First-principles data

We ran r²SCAN, against HSE06's band edges on an iron interstitial in ordered Ta<sub>0.5</sub>Nb<sub>0.5</sub>O<sub>2</sub> in C2/m, #12 and found that its donor energy level below the bottom of the conduction band is 0.56 eV and its trap depth of the deepest defect level, relative to the nearest band edge is 0.27 eV.
When interstitial Ru in Ac2MgGeO6 in R-3 is calculated with r²SCAN, against HSE06's band edges, the donor energy level below the bottom of the conduction band is 2.56 eV and the trap depth of the deepest defect level, relative to the nearest band edge is 2.56 eV.